DFT results

[r2SCAN+rVV10] Sr2ScO3I (space group P4/nmm): me* = 0.65 m₀
[DFT (r2SCAN)] LiNb2O5 (space group P-1), spin-restricted: density = 5.02 g/cm³, cohesive energy (E_coh) = 6.31 eV atom⁻¹, electronic density of states at the Fermi level N(EF) = 0.175 per eV per atom